First-principles data

Calculations on YScZn₄ (P6/mmm, No. 191) with DFT (r2SCAN) yield an elastic modulus c11 of 183 GPa, an elastic modulus c12 of 43.1 GPa, an elastic modulus c13 of 41.7 GPa, an elastic modulus c33 of 124 GPa and an elastic modulus c44 of 47.9 GPa.

With r2SCAN+rVV10, we obtain for C₇H₁₄N₄O₅S (P1, No. 1) an elastic modulus c45 of 9.0 GPa, an elastic modulus c46 of 1.5 GPa and an elastic modulus c56 of 1.2 GPa.

With DFT (r2SCAN), we obtain for Sc₂MgSn₃ (C2/c, No. 15) an elastic modulus c46 of -11.2 GPa.

With DFT (r2SCAN), we obtain for Ba₂ScVO₆ (Fm3̄m, No. 225) an elastic modulus c11 of 290 GPa, an elastic modulus c12 of 102 GPa and an elastic modulus c44 of 110 GPa.

Calculations on InMoO₄ (Cmmm, No. 65) with r2SCAN+U yield an elastic modulus c11 of 447 GPa, an elastic modulus c12 of 51.7 GPa, an elastic modulus c13 of 158 GPa, an elastic modulus c22 of 337 GPa, an elastic modulus c23 of 151 GPa and an elastic modulus c33 of 410 GPa.

Calculations on BiMg2O2(PO4) (Cmcm) with DFT (r2SCAN) yield an elastic modulus c44 of 32.1 GPa, an elastic modulus c55 of 54.6 GPa and an elastic modulus c66 of 32.2 GPa.

Calculations on GaZr₄Se₈ (R3̄m, No. 166) with r2SCAN+rVV10 yield an elastic modulus c11 of 104 GPa, an elastic modulus c12 of 17.2 GPa, an elastic modulus c13 of 5.0 GPa, an elastic modulus c33 of 33.9 GPa, an elastic modulus c44 of 19.1 GPa and an elastic modulus c14 of -6.1 GPa.

With r2SCAN+rVV10, we obtain for C₈H₁₀Ag₂N₆O₄S (C2/c, No. 15) an elastic modulus c46 of 3.8 GPa.

Calculations on ScZr2Cu3Al3 (Amm2) with DFT (r2SCAN) yield an elastic modulus c44 of 67.2 GPa, an elastic modulus c55 of 101 GPa and an elastic modulus c66 of 101 GPa.

With DFT (r2SCAN), we obtain for Ba₃MgGe₂O₈ (P3̄m1, No. 164) an elastic modulus c11 of 166 GPa, an elastic modulus c12 of 64.4 GPa, an elastic modulus c13 of 37.6 GPa, an elastic modulus c33 of 243 GPa, an elastic modulus c44 of 39.5 GPa and an elastic modulus c14 of 2.9 GPa.

Calculations on Pb₃O₄ (Pbam, No. 55) with DFT (r2SCAN) yield an elastic modulus c11 of 54.2 GPa, an elastic modulus c12 of 13.7 GPa, an elastic modulus c13 of 14.6 GPa, an elastic modulus c22 of 103 GPa, an elastic modulus c23 of 37.0 GPa and an elastic modulus c33 of 148 GPa.

With r2SCAN+rVV10, we obtain for BiTeCl (P6₃mc, No. 186) an elastic modulus c11 of 54.6 GPa, an elastic modulus c12 of 19.2 GPa, an elastic modulus c13 of 14.2 GPa, an elastic modulus c33 of 24.9 GPa and an elastic modulus c44 of 10.3 GPa.

Calculations on RhAsS (Pca2₁, No. 29) with DFT (r2SCAN) yield an elastic modulus c11 of 337 GPa, an elastic modulus c12 of 63.7 GPa, an elastic modulus c13 of 65.7 GPa, an elastic modulus c22 of 339 GPa, an elastic modulus c23 of 62.9 GPa and an elastic modulus c33 of 340 GPa.

With r2SCAN+rVV10, we obtain for GaSbTe₃ (P2₁/m, No. 11) an elastic modulus c11 of 60.7 GPa, an elastic modulus c12 of 21.0 GPa, an elastic modulus c13 of 13.8 GPa, an elastic modulus c22 of 62.1 GPa, an elastic modulus c23 of 8.2 GPa and an elastic modulus c33 of 24.5 GPa.

Calculations on BaSnS₂ (Pm, No. 6) with r2SCAN+rVV10 yield an elastic modulus c46 of 1.1 GPa.

With DFT (r2SCAN), we obtain for TiTaNb₃ (C2/m, No. 12) an elastic modulus c11 of 236 GPa, an elastic modulus c12 of 137 GPa, an elastic modulus c13 of 134 GPa, an elastic modulus c22 of 223 GPa, an elastic modulus c23 of 138 GPa and an elastic modulus c33 of 224 GPa.

With DFT (r2SCAN), we obtain for Ba₃Al₃N₅ (P1̄, No. 2) an elastic modulus c45 of -0.6 GPa, an elastic modulus c46 of -12.5 GPa and an elastic modulus c56 of -10.4 GPa.

With DFT (r2SCAN), we obtain for Cs₃Re₄O₄(PO₄)₃ (P4̄3m, No. 215) an elastic modulus c11 of 162 GPa, an elastic modulus c12 of 17.4 GPa and an elastic modulus c44 of 16.7 GPa.

Calculations on Ca₃Hf₃WN₈ (R3̄m, No. 166) with DFT (r2SCAN) yield an elastic modulus c11 of 399 GPa, an elastic modulus c12 of 89.5 GPa, an elastic modulus c13 of 66.7 GPa, an elastic modulus c33 of 316 GPa, an elastic modulus c44 of 100 GPa and an elastic modulus c14 of -6.6 GPa.

Calculations on Y₄Ni₃C₅ (C2/m, No. 12) with DFT (r2SCAN) yield an elastic modulus c44 of 39.6 GPa, an elastic modulus c55 of 89.9 GPa, an elastic modulus c66 of 41.0 GPa, an elastic modulus c15 of -32.3 GPa, an elastic modulus c25 of 20.6 GPa and an elastic modulus c35 of -7.5 GPa.

Calculations on Ag(C₂H₆N₂S)(CN) (P1̄, No. 2) with r2SCAN+rVV10 yield an elastic modulus c11 of 20.2 GPa, an elastic modulus c12 of 15.8 GPa, an elastic modulus c13 of 12.6 GPa, an elastic modulus c22 of 28.3 GPa, an elastic modulus c23 of 21.8 GPa and an elastic modulus c33 of 43.6 GPa.

Calculations on Ti₃Cu₂Ga₄ (C2/m, No. 12) with DFT (r2SCAN) yield an elastic modulus c44 of 90.3 GPa, an elastic modulus c55 of 80.7 GPa, an elastic modulus c66 of 88.1 GPa, an elastic modulus c15 of -12.0 GPa, an elastic modulus c25 of -6.5 GPa and an elastic modulus c35 of -17.4 GPa.

Calculations on MgPd4P2 (Cmmm) with DFT (r2SCAN) yield an elastic modulus c11 of 212 GPa, an elastic modulus c12 of 137 GPa, an elastic modulus c13 of 76.1 GPa, an elastic modulus c22 of 189 GPa, an elastic modulus c23 of 127 GPa and an elastic modulus c33 of 207 GPa.

Calculations on La2RhAg (P21/m) with DFT (r2SCAN) yield an elastic modulus c44 of 15.9 GPa, an elastic modulus c55 of 13.1 GPa, an elastic modulus c66 of 21.8 GPa, an elastic modulus c15 of 4.2 GPa, an elastic modulus c25 of 4.8 GPa and an elastic modulus c35 of -1.5 GPa.

With r2SCAN+U, we obtain for Ba₂HfMoO₆ (I4/mmm, No. 139) an elastic modulus c11 of 322 GPa, an elastic modulus c12 of 122 GPa, an elastic modulus c13 of 86.2 GPa, an elastic modulus c33 of 322 GPa, an elastic modulus c44 of 66.3 GPa and an elastic modulus c66 of 132 GPa.

Calculations on CuAlHfS4 (Imma) with DFT (r2SCAN) yield an elastic modulus c44 of 49.8 GPa, an elastic modulus c55 of 56.8 GPa and an elastic modulus c66 of 27.8 GPa.

With DFT (r2SCAN), we obtain for Ca₄AgAuN₂ (Amm2, No. 38) an elastic modulus c44 of 28.7 GPa, an elastic modulus c55 of 36.6 GPa and an elastic modulus c66 of 32.5 GPa.

Calculations on CaPtGe₂ (Immm, No. 71) with DFT (r2SCAN) yield an elastic modulus c11 of 162 GPa, an elastic modulus c12 of 44.6 GPa, an elastic modulus c13 of 69.2 GPa, an elastic modulus c22 of 226 GPa, an elastic modulus c23 of 61.9 GPa and an elastic modulus c33 of 162 GPa.

Calculations on OsSbS (P2₁/c, No. 14) with DFT (r2SCAN) yield an elastic modulus c11 of 301 GPa, an elastic modulus c12 of 83.0 GPa, an elastic modulus c13 of 82.6 GPa, an elastic modulus c22 of 355 GPa, an elastic modulus c23 of 68.3 GPa and an elastic modulus c33 of 314 GPa.

With DFT (r2SCAN), we obtain for BaAlSi5O2N7 (P1) an elastic modulus c24 of 21.3 GPa, an elastic modulus c25 of 1.0 GPa, an elastic modulus c26 of -3.3 GPa, an elastic modulus c34 of 25.7 GPa, an elastic modulus c35 of -5.9 GPa and an elastic modulus c36 of -3.9 GPa.

With DFT (r2SCAN), we obtain for TiV₂PtN (P4/mmm, No. 123) an elastic modulus c11 of 431 GPa, an elastic modulus c12 of 118 GPa, an elastic modulus c13 of 111 GPa, an elastic modulus c33 of 421 GPa, an elastic modulus c44 of 114 GPa and an elastic modulus c66 of 115 GPa.

Calculations on CdZnTeSe (P3m1) with r2SCAN+rVV10 yield an elastic modulus c11 of 70.2 GPa, an elastic modulus c12 of 37.9 GPa, an elastic modulus c13 of 34.1 GPa, an elastic modulus c33 of 100 GPa, an elastic modulus c44 of 15.1 GPa and an elastic modulus c14 of -0.8 GPa.